DFT results

BaCuScSeS2 (space group Cmcm) was studied in r²SCAN, where its B/G ratio equals 3.00, its longitudinal sound velocity equals 4.18 km/s, its shear wave velocity equals 2.01 km/s, its average sound speed v_avg equals 2.26 km/s, its characteristic Debye temperature Θ equals 238 K and its minimum lattice contribution to the thermal conductivity equals 0.57 W/m-K.
kosnarite (KZr2(PO4)3) was studied in r²SCAN, where its B/G ratio equals 2.52, its longitudinal sound velocity equals 7.73 km/s, its shear wave velocity equals 3.94 km/s, its average sound speed v_avg equals 4.42 km/s, its characteristic Debye temperature Θ equals 535 K and its minimum lattice contribution to the thermal conductivity equals 1.4 W/m-K.